[HSE06] MoPt (space group Amm2) (remark: without LO-TO splitting): maximum zone-center phonon frequency (no LO-TO splitting) = 235 cm^-1
[r²SCAN] Mg₂Zn₂Sn (space group #65): minimum Zn–Zn interatomic distance = 2.48 angstrom, Zn–Sn nearest-neighbor distance = 2.80 angstrom, Mg–Zn nearest-neighbor distance = 2.86 angstrom
[r²SCAN] Ca₂P₂Se₆ (space group #14), calculated at 600 K: ω at 50% κph accumulation (100 nm grains) = 33 cm^-1, ω at 90% κph accumulation (100 nm grains) = 106 cm^-1
[r²SCAN] BaPd2Sb2 (space group P4/nmm): Sb 5p orbital occupancy per atom = 3.7, occupied Sb 5p band center relative to the Fermi level = -3.03 eV